Calculated properties

Sr2Au3GaSn4 [P-4m2] | DFT-r2SCAN | quadrupole coupling size (Ga): 25.3 MHz | highest NQR line (Ga): 12.7 MHz